First-principles data

## Bi2Sn4Se7 (space group C2/m)
HSE06 + spin-orbit coupling results
intrinsic electrical conductivity divided by the relaxation time at room temperature: 9.1 ×10¹⁸ per Ω m s
intrinsic electrical conductivity divided by the relaxation time at 600 K: 18 ×10¹⁸ per Ω m s
intrinsic electrical conductivity divided by the relaxation time at 900 K: 25 ×10¹⁸ per Ω m s

## CuPt-ordered Ga<sub>0.5</sub>Al<sub>0.5</sub>As
HSE06 + spin-orbit coupling results
intrinsic electrical conductivity divided by the relaxation time at 900 K: 0.00019 ×10¹⁸ per Ω m s

## NbRhGe (space group Pnma, orthorhombic)
r²SCAN + spin-orbit coupling results
remark: The undoped crystal's own electrons and holes change the coefficient by 10 μV/K or more up to 10²¹ per cm³ at 300 K, up to 10²¹ at 600 K and up to 10²¹ at 900 K, and the second set's often at heavier doping and lower temperature too. Those values hang on the overlap, and on giving electrons and holes the same relaxation time. HSE06 gives these bands no gap
intrinsic a-axis conductivity per unit relaxation time (σ<sub>a</sub>/τ) at room temperature: 49 ×10¹⁸ per Ω m s
intrinsic a-axis conductivity per unit relaxation time (σ<sub>a</sub>/τ) at T = 600 K: 52 ×10¹⁸ per Ω m s
intrinsic a-axis conductivity per unit relaxation time (σ<sub>a</sub>/τ) at T = 900 K: 55 ×10¹⁸ per Ω m s
undoped electrical conductivity over relaxation time along the b axis at room temperature: 60 ×10¹⁸ per Ω m s
undoped electrical conductivity over relaxation time along the b axis at 600 K: 66 ×10¹⁸ per Ω m s
undoped electrical conductivity over relaxation time along the b axis at 900 K: 74 ×10¹⁸ per Ω m s

## AgRh(SO<sub>4</sub>)<sub>2</sub> (space group C2/m, monoclinic)
r²SCAN + spin-orbit coupling results
intrinsic electrical conductivity divided by the relaxation time at 900 K: 0.0010 ×10¹⁸ per Ω m s

## Cu<sub>2</sub>C<sub>3</sub>N<sub>3</sub>H<sub>3</sub>I<sub>2</sub> (space group Cmc2<sub>1</sub>, orthorhombic)
r²SCAN + spin-orbit coupling results
remark: The undoped crystal's own electrons and holes change the coefficient by 10 μV/K or more up to 10¹⁹ per cm³ at 900 K, and the second set's often at heavier doping and lower temperature too. Those values hang on the gap, and on giving electrons and holes the same relaxation time. r2SCAN usually makes a gap too narrow. HSE06 gives these bands a gap of 2.00 eV
intrinsic electrical conductivity divided by the relaxation time at 600 K: 0.00045 ×10¹⁸ per Ω m s
intrinsic electrical conductivity divided by the relaxation time at 900 K: 0.019 ×10¹⁸ per Ω m s

## Ba<sub>3</sub>Mg<sub>2</sub>Sb<sub>4</sub> (space group C2/m, monoclinic)
HSE06 + spin-orbit coupling results
intrinsic electrical conductivity divided by the relaxation time at room temperature: 4.0 ×10¹⁸ per Ω m s
intrinsic electrical conductivity divided by the relaxation time at 600 K: 7.3 ×10¹⁸ per Ω m s
intrinsic electrical conductivity divided by the relaxation time at 900 K: 10 ×10¹⁸ per Ω m s

## BiCuMo<sub>2</sub>O<sub>8</sub> (space group P1, triclinic)
r²SCAN + spin-orbit coupling results
remark: The undoped crystal's own electrons and holes change the coefficient by 10 μV/K or more up to 10¹⁸ per cm³ at 600 K and up to 10²⁰ at 900 K, and the second set's often at heavier doping and lower temperature too. Those values, of which some even have their sign reversed, hang on the gap, and on giving electrons and holes the same relaxation time. r2SCAN usually makes a gap too narrow. HSE06 gives these bands a gap of 1.65 eV; The holes are so heavy that they may hop rather than move in bands, which the calculation assumes
intrinsic electrical conductivity divided by the relaxation time at 600 K: 0.0030 ×10¹⁸ per Ω m s
intrinsic electrical conductivity divided by the relaxation time at 900 K: 0.076 ×10¹⁸ per Ω m s

## magnesium boron nitride (Mg<sub>3</sub>BN<sub>3</sub>) (space group P4/mmm, tetragonal)
r²SCAN + spin-orbit coupling results
remark: The undoped crystal's own electrons and holes change the coefficient by 10 μV/K or more up to 10¹⁸ per cm³ at 600 K and up to 10¹⁹ at 900 K, and the second set's often at heavier doping and lower temperature too. Those values, of which some even have their sign reversed, hang on the gap, and on giving electrons and holes the same relaxation time. r2SCAN usually makes a gap too narrow. HSE06 gives these bands a gap of 1.26 eV
intrinsic electrical conductivity divided by the relaxation time at 600 K: 0.021 ×10¹⁸ per Ω m s
intrinsic electrical conductivity divided by the relaxation time at 900 K: 0.29 ×10¹⁸ per Ω m s

## IrSiTe (space group P2<sub>1</sub>/c, monoclinic)
r²SCAN + spin-orbit coupling results
remark: The undoped crystal's own electrons and holes change the coefficient by 10 μV/K or more up to 10¹⁸ per cm³ at 900 K, and the second set's often at heavier doping and lower temperature too. Those values hang on the gap, and on giving electrons and holes the same relaxation time. r2SCAN usually makes a gap too narrow. HSE06 gives these bands a gap of 1.51 eV
intrinsic electrical conductivity divided by the relaxation time at 600 K: 0.00025 ×10¹⁸ per Ω m s
intrinsic electrical conductivity divided by the relaxation time at 900 K: 0.019 ×10¹⁸ per Ω m s

## K<sub>5</sub>Te<sub>3</sub> (space group I4/m, tetragonal)
r²SCAN + spin-orbit coupling results
remark: The undoped crystal's own electrons and holes change the coefficient by 10 μV/K or more up to 10¹⁹ per cm³ at 300 K, up to 10²¹ at 600 K and up to 10²¹ at 900 K, and the second set's often at heavier doping and lower temperature too. Those values, of which some even have their sign reversed, hang on the gap, and on giving electrons and holes the same relaxation time. r2SCAN usually makes a gap too narrow. HSE06 gives these bands a gap of 0.75 eV; The holes are so heavy that they may hop rather than move in bands, which the calculation assumes
intrinsic a-axis conductivity per unit relaxation time (σ<sub>a</sub>/τ) at room temperature: 0.0012 ×10¹⁸ per Ω m s
intrinsic a-axis conductivity per unit relaxation time (σ<sub>a</sub>/τ) at T = 600 K: 0.029 ×10¹⁸ per Ω m s
intrinsic a-axis conductivity per unit relaxation time (σ<sub>a</sub>/τ) at T = 900 K: 0.079 ×10¹⁸ per Ω m s
relaxation-time-normalized electrical conductivity of the undoped crystal parallel to the c axis at room temperature: 0.18 ×10¹⁸ per Ω m s
relaxation-time-normalized electrical conductivity of the undoped crystal parallel to the c axis at 600 K: 7.1 ×10¹⁸ per Ω m s
relaxation-time-normalized electrical conductivity of the undoped crystal parallel to the c axis at 900 K: 25 ×10¹⁸ per Ω m s

## MgSn2O3 (space group Pnma)
HSE06 + spin-orbit coupling results
intrinsic electrical conductivity divided by the relaxation time at 900 K: 0.00034 ×10¹⁸ per Ω m s

## CaZnSbF (space group P4/nmm)
r²SCAN + spin-orbit coupling results
remark: The undoped crystal's own electrons and holes change the coefficient by 10 μV/K or more up to 10¹⁹ per cm³ at 600 K and up to 10¹⁹ at 900 K, and the second set's often at heavier doping and lower temperature too. Those values, of which some even have their sign reversed, hang on the gap, and on giving electrons and holes the same relaxation time. r2SCAN usually makes a gap too narrow. HSE06 gives these bands a gap of 0.76 eV
intrinsic electrical conductivity divided by the relaxation time at room temperature: 0.0020 ×10¹⁸ per Ω m s
intrinsic electrical conductivity divided by the relaxation time at 600 K: 0.21 ×10¹⁸ per Ω m s
intrinsic electrical conductivity divided by the relaxation time at 900 K: 1.3 ×10¹⁸ per Ω m s